Calculated properties

1. CoNiAg4 in P4/mmm, on the lattice of CoNiCu4: PBEsol+DMFT electronic specific heat coefficient 31.758 mJ/(mol K²)
2. HfMoCN in P3m1: PBEsol+DMFT electronic specific heat coefficient 4.028 mJ/(mol K²)
3. orthorhombic PtPdGe₂ in Pmn2₁, no. 31: PBEsol+DMFT electronic specific heat coefficient 2.400 mJ/(mol K²)
4. hexagonal Ti₃Pd₁₃ in P6̄m2, no. 187, at the lattice parameters of Ti₃Ni₁₃: PBEsol+DMFT (remark: doubtful: differences from other cells or methods may come from unequal k-meshes, smearings or other settings) electronic specific heat coefficient 28.18 mJ/(mol K²)
5. tetragonal Ti₂Si in I4/mcm, no. 140: PBEsol+DMFT electronic specific heat coefficient 4.140 mJ/(mol K²)
6. Co2ZnAl3 in P4/mmm, (110) surface, 8.1 Å film: PBEsol+DMFT electronic specific heat coefficient 19.320 mJ/(mol K²)
7. tetragonal Sc₄Ru in I4/m, no. 87: PBEsol+DMFT electronic specific heat coefficient 12.135 mJ/(mol K²)
8. Fe₂Ge, (110) surface slab, around 11 Å in thickness: PBEsol+DMFT electronic specific heat coefficient 87.09 mJ/(mol K²)
9. orthorhombic RuAl₂ in Fddd, no. 70, (010) face, 6.0 Å thick film: PBEsol+DMFT electronic specific heat coefficient 5.184 mJ/(mol K²)
10. bcc V: PBEsol+DMFT electronic specific heat coefficient 5.526 mJ/(mol K²) [experimental value: Sommerfeld coefficient = 9.8 mJ/(mol K²) (bcc)]
11. orthorhombic Ti₂AgAl₃ in Cmmm, no. 65, (010) face, 6.2 Å thick film: PBEsol+DMFT electronic specific heat coefficient 20.244 mJ/(mol K²)
12. hexagonal TiAs in P6₃/mmc, no. 194: PBEsol+DMFT electronic specific heat coefficient 2.416 mJ/(mol K²)
13. paramontroseite VO₂, (001) plane strained biaxially by -2%: PBEsol+DMFT electronic specific heat coefficient 27.324 mJ/(mol K²)
14. tetragonal Fe₅Sn₇ in I4mm, no. 107: PBEsol+DMFT electronic specific heat coefficient 145.8 mJ/(mol K²)
15. monoclinic Ni₂AgAl₅ in P2, no. 3: PBEsol+DMFT electronic specific heat coefficient 6.544 mJ/(mol K²)
16. Pd2Co3Pt2Ni in I-4m2, -1.5% biaxial strain in the (100) plane: PBEsol+DMFT electronic specific heat coefficient 242.08 mJ/(mol K²)
17. tetragonal Ta₂Pd in P4/nmm, no. 129: PBEsol+DMFT electronic specific heat coefficient 5.598 mJ/(mol K²)
18. VHf2Se4S2 in C2/m: PBEsol+DMFT electronic specific heat coefficient 44.082 mJ/(mol K²)
19. cubic Cu₃NiTe₄ in P4̄3m, no. 215: PBEsol+DMFT electronic specific heat coefficient 12.608 mJ/(mol K²)
20. Fe3Ir, (100) film, about 8 Å thick ({0001} on the underlying hexagonal axes), with Ru for the outermost Fe: PBEsol+DMFT electronic specific heat coefficient 21.192 mJ/(mol K²)
21. tetragonal VPd₂Cu in P4/mmm, no. 123: PBEsol+DMFT electronic specific heat coefficient 12.840 mJ/(mol K²)
22. orthorhombic CsCoS₂ in Immm, no. 71: PBEsol+DMFT electronic specific heat coefficient 21.760 mJ/(mol K²)
23. tetragonal MnFeAl in I4mm, no. 107: PBEsol+DMFT electronic specific heat coefficient 10.476 mJ/(mol K²)
24. triclinic Co₂PtCu₄ in P1, no. 1: PBEsol+DMFT electronic specific heat coefficient 137.62 mJ/(mol K²)